Computed values

stannite MnCu$_{2}$GeSe$_{4}$ | HSE (remark: other calculations of this phase find no net moment) | net moment per formula unit 5.00 μB
CrMnPt6 in P4/mmm | r²SCAN | net moment per formula unit 0.00 μB